Computed values

| Compound | Theory | Remark | Result |
|---|---|---|---|
| GdFeO3-type BaZrS3 (010) surface | r2SCAN+rVV10 | may be polar | surface energy 0.75 J/m² |
| AlP(111)A [F-43m] on a GaP(111)B [F-43m] substrate, lattice match 3 | r2SCAN+rVV10 | - | work of separation 3.03 J/m²; shortest distance across 2.35 Å; interface dipole -0.63 eV |